Q: What does r2SCAN give for intermetallic TiV8 (I4/mmm, #139)?
A: The maximum magnetic moment on an individual atom is 0.66 μB, the magnetization is 0.00 T, the magnitude of the spin polarisation P at the Fermi energy is 0.00 % and the magnetic energy difference ΔE = E_other − E_FM (lowest-energy other order) is -8 meV per magnetic atom.

Q: What does r2SCAN give for Zr4ZnSnC2 (zirconium zinc tin carbide) (P-6m2, #187)?
A: The imaginary part of the interband dielectric function at 3 eV is 13 and the imaginary part of the interband dielectric function at 5 eV is 10.

Task: estimate the r2SCAN+U result for Na2BaPuCl8 (sodium barium plutonium chloride) (P2/m, #10).
Answer: V_zz at the Na nucleus 0.56 ×10²¹ V/m², quadrupole asymmetry parameter for sodium 0.46, Na quadrupolar coupling constant C_Q (absolute value) 1.40 MHz, highest Na NQR frequency 0.727 MHz, V_zz at the Ba nucleus -14.2 ×10²¹ V/m² and quadrupole asymmetry parameter for barium 0.70

Task: estimate the r2SCAN result for a (111)-oriented surface of FeCoB (iron cobalt boride) (Fmmm, #69) (top layer Fe, then B).
Answer: surface relaxation Δz of the outer Fe atoms (relative to the slab center, outward positive) -0.03 angstrom